Q: What does DFT-r2SCAN give for Mg3Ir2In2 in R-3m?
A: The electrons per atom (filled shells, Ir 5d) is 8.5, the band centre from the Fermi level (filled shells, Ir 5d) is -2.30 eV, the electrons per atom (filled shells, In 5s) is 1.4, the band centre from the Fermi level (filled shells, In 5s) is -6.22 eV, the electrons per atom (filled shells, In 5p) is 2.6 and the band centre from the Fermi level (filled shells, In 5p) is -3.31 eV.

Task: estimate the DFT-HSE06 result for Sr4BiSbO in I4mm.
Answer: calculated least direct gap 1.65 eV, calculated band gap with spin-orbit coupling 1.11 eV and calculated least direct gap with spin-orbit coupling 1.23 eV

Task: estimate the r2SCAN+rVV10 result for Rb2B2Se7 in C2/c.
Answer: mean electron mass 0.76 m_e

Task: estimate the DFT-HSE06 result for hafnium diantimonide in P4/nmm (shear strain of +6.75% between the [110] and [001] directions).
Answer: lowest optical phonon at the zone centre (negative if imaginary) 61.14 cm⁻¹